{"formula": "orthorhombic Hf2V5Ni3", "sg": "Pmma", "xc": "r²SCAN", "formation energy from the elements [eV/atom]": -0.21}
{"formula": "monoclinic GaSbI", "sg": "C2/m", "xc": "r2SCAN+rVV10", "formation energy from the elements [eV/atom]": -0.23}
{"formula": "monoclinic Pb2SnCdSe4", "sg": "Pm", "xc": "rSCAN", "remark": "doubtful: it includes the strain energy of another functional's geometry", "formation energy from the elements [eV/atom]": -0.51}
{"formula": "orthorhombic Ba4SrPbN2Bi2", "sg": "Cmmm", "xc": "SevenNet-0 (machine-learned potential)", "formation energy from the elements [eV/atom]": -0.68}
{"formula": "hexagonal K5V3Cl12", "sg": "P-62m", "xc": "r2SCAN+U+rVV10", "formation energy from the elements [eV/atom]": -1.93}
{"formula": "orthorhombic NdRu2O5", "sg": "Pnma", "xc": "r²SCAN", "formation energy from the elements [eV/atom]": -1.92}
{"formula": "monoclinic Ca2Ga3Zn", "sg": "Cm", "xc": "HSE", "formation energy from the elements [eV/atom]": -0.49}
{"formula": "double perovskite Gd2ZnTiO6", "xc": "r²SCAN", "formation energy from the elements [eV/atom]": -3.24}